Calculated properties

We ran HSE06+SOC on BaAu2SnSe3S (P1) and found that its thermopower of the undoped material at 900 K assuming DOS-proportional scattering is 205 μV/K.
We ran r²SCAN on Pt5AlSn (P4/mmm) and found that its maximum ρλ over the transport axes is 22.4 ×10⁻¹⁶ Ω m².
When calcium manganese pyrophosphate (P-1, triclinic) is calculated with r2SCAN+U, the bulk elastic modulus is 70 GPa.
We ran r2SCAN+rVV10 on LuMg(110) [Pm-3m] grown on GeS(001) [Pnma] (remark: this method failed a lab check: work of separation) and found that its separation work is 2.73 J m⁻².
We ran r2SCAN+rVV10 on La6As3Se2S (C2/m, monoclinic) and found that its partial DOS of La 5d states at E_F per eV and La atom is 0.58, its partial DOS of La 4f states at E_F per eV and La atom is 0.11, its partial DOS of As 4s states at E_F per eV and As atom is 0.001, its partial DOS of As 4p states at E_F per eV and As atom is 0.072, its partial DOS of Se 4p states at E_F per eV and Se atom is 0.059 and its partial DOS of S 3p states at E_F per eV and S atom is 0.051.
We ran r2SCAN+U on YFeSc2O6 (Pc) and found that its E_f is -3.37 eV per atom.
We ran r2SCAN+rVV10 shifted to the HSE06 gap on C2H9N4NaO3S (P-1, triclinic) and found that its refractive index for 589 nm light polarised at an angle of 9° to the a-axis is 1.54, its RI at 589 nm (⊥ ac plane) is 1.71 and its n at 589 nm along the indicatrix axis 15° from the crystallographic c axis is 1.81.
When B-site Si (Si_B) in magnesium boron nitride (P63/mmc, hexagonal) is calculated with r2SCAN with HSE06 band edges, the (+/0) CTL above the VBM is 0.53 eV, the (+/0) CTL below the CBM is 2.01 eV, the (0/-) CTL above the VBM is 1.51 eV and the (0/-) CTL below the CBM is 1.02 eV.
When SrBiMnFeO6 (R3, rhombohedral) is calculated with r2SCAN+U, the average volume per atom is 11.7 Å3/atom.
We ran Boltzmann equation in r2SCAN on pyrochlore lanthanum hafnate (Fd-3m, cubic) and found that its fractional contribution of intermode tunnelling to κ_ph at T = 300 K from the phonon Boltzmann equation in r2SCAN is 19.81 %, its κ_ph anisotropy ratio (max/min, 300 K, r2SCAN-BTE) is 1.00, its r2SCAN BTE phonon thermal conductivity κ_ph in the direction of poorest heat conduction at 300 K is 2.92 W/mK, its average frequency-normalised phonon broadening at 300 K at the r2SCAN level is 4.1 % and its lattice thermal conductivity (κ_xx + κ_yy + κ_zz)/3 at 300 K in r2SCAN is 2.92 W/mK.
When Ca6Bi2AsP (P21/c) is calculated with r2SCAN+rVV10, the formation energy relative to the convex hull is 6 meV per atom, the cohesive energy is 3.72 eV per atom, the volumetric mass density is 4.01 g/cm3 and the ΔH_f (incl. SOC) is -1.205 eV per atom.
When ordered Hg0.75Zn0.25S0.5Te0.5 (P3m1, trigonal) (in the Cd3ZnS2Te2 lattice) is calculated with SevenNet-0 (machine-learned potential), the shear modulus (VRH average) is 6.82 GPa, the polycrystalline Young's modulus (Hill) is 19.45 GPa, the c11 is 55.67 GPa, the c12 is 38.93 GPa, the c13 is 35.28 GPa and the c33 is 64.94 GPa.
We ran r2SCAN shifted to the HSE06 gap on Ca3Be2TiSi2As6O20 (P-3c1, trigonal) and found that its refractive index in the long-wavelength limit is 1.84, its ion-clamped dielectric constant is 3.38, its refractive index n (λ = 589 nm) is 1.88, its static electronic birefringence is 0.045, its Δn at 589 nm is 0.045 and its Abbe number is 30.
We ran r2SCAN+U+rVV10 shifted to the HSE06 gap on SrMn2Cl6 (P-31m, trigonal) and found that its photon energy hν at the 1 per micron onset of direct absorption is 5.65 eV, its computed onset energy in excess of the band gap E_g is 0.41 eV, its photon energy hν at the 10 per micron onset of direct absorption is 6.52 eV, its absorption coefficient at 589 nm from direct transitions is 0.00 per μm and its theoretical maximum power conversion efficiency of a 0.5 μm thick solar cell from direct absorption is 0.0 %.
When Zr-site Hf (Hf_Zr) in a-O0.6667Zr0.3333 (site-averaged) is calculated with HSE (remark: this method missed its lab check; a learned potential made the glass; only 1 of 6 sites gave a value), the E_vert(+1→0) referenced to the valence band maximum is 2.20 eV and the +1 → 0 charge transition level below the conduction band bottom, atoms fixed in the relaxed structure of charge state +1 is 3.15 eV.
When ordered Ge0.5Sn0.25Si0.25O2 (Pmmm, orthorhombic) (-2% uniaxial deformation along [001]) is calculated with HSE, the computed E_gap is 3.73 eV.
We ran r2SCAN+rVV10+SOC on CsAg2RhF6 (R-3, rhombohedral) (+0.8% uniaxial deformation along [11-20]) and found that its average volume per atom is 17.1 Å3/atom.
When S-site Cl (Cl_S) in Rb2Ag4S3 (C2/m, monoclinic) (atomic position 4i: 0.36, 0, 0.46) is calculated with r2SCAN with HSE06 band edges, the (+/0) CTL above the VBM is 0.92 eV and the (+/0) CTL below the CBM is 0.02 eV.
When Hf2RhIr (Pmmn, orthorhombic) is calculated with r²SCAN, the N(E_F) including spin-orbit coupling is 0.65 per eV per atom and the cohesive energy including spin-orbit coupling is 6.88 eV per atom.
We ran r2SCAN+rVV10 and HSE06 on MnGaAlSe4 (I-4, tetragonal) and found that its strongest IR peak position is 365 cm-1, its integrated molar absorption coefficient of the strongest IR band is 520 km/mol, its total infrared intensity is 1710 km/mol and its highest polar LO phonon frequency is 385 cm-1.
When TaRh6Pt2 (C2/m, monoclinic) is calculated with r²SCAN, the imaginary part of the dielectric constant due to interband transitions at 0.5 eV is 232, the imaginary part of the dielectric constant due to interband transitions at 0.75 eV is 130, the imaginary part of the dielectric constant due to interband transitions at 1 eV is 78, the imaginary part of the dielectric constant due to interband transitions at 1.25 eV is 57, the imaginary part of the dielectric constant due to interband transitions at 1.5 eV is 47 and the imaginary part of the dielectric constant due to interband transitions at 2 eV is 30.
We ran r2SCAN+U on SrSnVO5 (C2/c, monoclinic) and found that its valence-band hole effective mass at an angle of 19° to a is 4.2 m₀, its hole effective mass m_h* at 19° from the (001) normal is 9.3 m₀ and its hole eff. mass (b direction) is 12 m₀.
We ran HSE on an In–N defect pair (In_Ga–N_O) in beta-gallium(III) oxide (C2/m, monoclinic) and found that its binding energy of the complex for E_F = E_v + E_g/2 (isolated defects minus complex) is -0.12 eV, its binding energy of the complex for n-type limit, E_F = E_c (isolated defects minus complex) is -0.04 eV and its binding energy of the complex for neutral defects (isolated defects minus complex) is -0.12 eV.
We ran HSE on Ba3GeSe5 (Pnma, orthorhombic) and found that its computed smallest valence-to-conduction band separation at the same k-point is 2.42 eV and its computed energy gap including spin-orbit interaction is 2.28 eV.
We ran GGA-PBEsol on SrMg2O3 (Immm) and found that its average volume per atom is 12.1 Å3/atom.
When Nb2Se3 (P21/m, monoclinic) ([001], [010] shear strain component = +1.5%) is calculated with HSE, the density of states N(E) averaged over approximately E_F ± 0.2 eV is 0.271 states/eV per atom, the energy relative to the unstrained structure is 0.768 meV per atom and the σ_shear is 0.803 GPa.
We ran HSE on Li2Zr12O25 (P1, triclinic) and found that its volumetric mass density is 4.18 g/cm3 and its signed distance to the hull of all other phases (positive above) is 96 meV per atom.
When NdFe10Si2 (Immm, orthorhombic) is calculated with r²SCAN, the E_f is -0.15 eV per atom.
We ran GW (G₀W₀@PBE) on ordered AgInSe0.5S1.5 (C2, monoclinic) ((001) biaxial strain, ε = +1.5%) and found that its computed E_gap is 0.98 eV.
We ran r²SCAN on La2MgIr2 (Immm, orthorhombic) and found that its computed energy gap including spin-orbit interaction is 0.00 eV.
When CsAmPS4 (P21/m, monoclinic) is calculated with r2SCAN+rVV10, the J_s is 0.44 T.
We ran LC-ωPBE on InAlWO6 (P-31c, trigonal) ((0001) biaxial strain, ε = +3%) (remark: doubtful: the run may have ended in a false, metastable or unconverged electronic or spin state) and found that its computed direct band gap is 10.03 eV.